Compound & Space group & System & Functional & Result \\
\hline
Ca2 F8 Zn1 & P$\bar{1}$ & - & r2SCAN meta-GGA & computed rate of change of the minimum vertical gap with the natural logarithm of volume 2.88 eV; log-log slope of magnetic moment versus volume 0.07; bulk modulus B 66.1 GPa \\
C6H12CuN4OS2 & Cc & - & r2SCAN+rVV10 & net magnetization 0.04 μB per atom \\
Na6 O6 W1 & R$\bar{3}$ & at 300 K & r2SCAN meta-GGA & lattice thermal conductivity κ$_{L}$ in the a direction 3.9 W/m·K; phonon thermal conductivity along b 3.9 W/m·K; lattice thermal conductivity along [001] 2.6 W/m·K \\
As1 In1 S3 Se1 & P1 & - & GGA-PBEsol & lowest q = 0 optical phonon frequency ν$_{opt}$ (minus sign if imaginary) 59.16 cm-1; one-third of the trace of the high-frequency dielectric tensor 7.228; static refractive index n(0) averaged over directions 2.688 \\